{"formula": "CoNi2B3", "sg": "Cmcm", "case": "double counting: fixed, bands: r2scan, kelvin: 600", "xc": "r2SCAN+DMFT at 600 K with a fixed double counting, paramagnetic", "PM-state E_gap (DMFT) [eV]": 0.0, "DMFT mass enhancement": 1.25, "linear specific-heat coefficient γ (DMFT, per f.u.) [mJ/(mol K²)]": 6.3, "largest long-lived local moment along one axis in paramagnetic DMFT [μB]": 0.13, "largest instantaneous local magnetic moment along one axis from DMFT [μB]": 1.39}
{"formula": "Ca3Pd7C2", "sg": "R-3m", "xc": "PBEsol+DMFT at 600 K with a fixed double counting, paramagnetic", "PM-state E_gap (DMFT) [eV]": 0.0, "DMFT mass enhancement": 1.02, "linear specific-heat coefficient γ (DMFT, per f.u.) [mJ/(mol K²)]": 6.4, "largest instantaneous local magnetic moment along one axis from DMFT [μB]": 0.74, "largest long-lived local moment along one axis in paramagnetic DMFT [μB]": 0.00}
{"formula": "V3Ni2N", "sg": "P4_132", "case": "double counting: fixed, bands: pbesol, kelvin: 600", "xc": "PBEsol+DMFT at 600 K with a fixed double counting, paramagnetic", "PM-state E_gap (DMFT) [eV]": 0.0, "DMFT mass enhancement": 1.36, "linear specific-heat coefficient γ (DMFT, per f.u.) [mJ/(mol K²)]": 20.5, "largest long-lived local moment along one axis in paramagnetic DMFT [μB]": 0.24, "largest instantaneous local magnetic moment along one axis from DMFT [μB]": 1.84}
{"formula": "Fe2SbTe", "sg": "P-6m2", "case": "double counting: fixed, bands: r2scan, kelvin: 600", "xc": "r2SCAN+DMFT at 600 K with a fixed double counting, paramagnetic", "PM-state E_gap (DMFT) [eV]": 0.0, "largest long-lived local moment along one axis in paramagnetic DMFT [μB]": 1.29, "largest instantaneous local magnetic moment along one axis from DMFT [μB]": 2.05}
{"formula": "La2Co17", "sg": "R-3m", "case": "double counting: fixed, bands: pbesol, kelvin: 600", "xc": "PBEsol+DMFT at 600 K with a fixed double counting, paramagnetic", "PM-state E_gap (DMFT) [eV]": 0.0, "DMFT mass enhancement": 2.23, "linear specific-heat coefficient γ (DMFT, per f.u.) [mJ/(mol K²)]": 361.7, "largest long-lived local moment along one axis in paramagnetic DMFT [μB]": 0.90, "largest instantaneous local magnetic moment along one axis from DMFT [μB]": 1.65}
{"formula": "MnRu2", "sg": "Cmcm", "case": "double counting: fixed, bands: pbesol, kelvin: 600", "xc": "PBEsol+DMFT at 600 K with a fixed double counting, paramagnetic", "PM-state E_gap (DMFT) [eV]": 0.0, "DMFT mass enhancement": 2.11, "linear specific-heat coefficient γ (DMFT, per f.u.) [mJ/(mol K²)]": 15.9, "largest long-lived local moment along one axis in paramagnetic DMFT [μB]": 1.57, "largest instantaneous local magnetic moment along one axis from DMFT [μB]": 2.63}
{"formula": "SrNi5", "sg": "P6/mmm", "case": "double counting: fixed, kelvin: 600", "xc": "r2SCAN+DMFT at 600 K with a fixed double counting, paramagnetic", "PM-state E_gap (DMFT) [eV]": 0.0, "largest long-lived local moment along one axis in paramagnetic DMFT [μB]": 0.20}
{"formula": "LuCr2Ga4", "sg": "I4/mmm", "case": "double counting: fixed, bands: r2scan, kelvin: 600", "xc": "r2SCAN+DMFT at 600 K with a fixed double counting, paramagnetic", "PM-state E_gap (DMFT) [eV]": 0.0, "largest long-lived local moment along one axis in paramagnetic DMFT [μB]": 0.96, "largest instantaneous local magnetic moment along one axis from DMFT [μB]": 2.29}
{"formula": "Ti5GaSb2", "sg": "I4/mcm", "xc": "PBEsol+DMFT at 600 K with a fixed double counting, paramagnetic", "PM-state E_gap (DMFT) [eV]": 0.0, "DMFT mass enhancement": 1.25, "linear specific-heat coefficient γ (DMFT, per f.u.) [mJ/(mol K²)]": 16.2, "largest instantaneous local magnetic moment along one axis from DMFT [μB]": 1.68, "largest long-lived local moment along one axis in paramagnetic DMFT [μB]": 0.21}
{"formula": "ScTi7Fe8", "sg": "Pm-3m", "case": "double counting: fixed, bands: r2scan, kelvin: 600", "xc": "r2SCAN+DMFT at 600 K with a fixed double counting, paramagnetic", "PM-state E_gap (DMFT) [eV]": 0.0, "DMFT mass enhancement": 1.16, "linear specific-heat coefficient γ (DMFT, per f.u.) [mJ/(mol K²)]": 10.2, "largest long-lived local moment along one axis in paramagnetic DMFT [μB]": 0.05, "largest instantaneous local magnetic moment along one axis from DMFT [μB]": 1.58}
{"formula": "MnSn3", "sg": "P-1", "xc": "PBEsol+DMFT at 600 K with a fixed double counting, paramagnetic", "PM-state E_gap (DMFT) [eV]": 0.0, "largest instantaneous local magnetic moment along one axis from DMFT [μB]": 3.40, "long-time local moment from DMFT [μB]": 3.18}
{"formula": "Cr3GaC", "sg": "Pm-3m", "case": "j: 0.55, double counting: fixed, bands: pbesol, kelvin: 600", "xc": "PBEsol+DMFT at 600 K with J = 0.55 eV and a fixed double counting, paramagnetic", "PM-state E_gap (DMFT) [eV]": 0.0, "DMFT mass enhancement": 1.64, "linear specific-heat coefficient γ (DMFT, per f.u.) [mJ/(mol K²)]": 24.3, "largest long-lived local moment along one axis in paramagnetic DMFT [μB]": 0.68, "largest instantaneous local magnetic moment along one axis from DMFT [μB]": 2.05}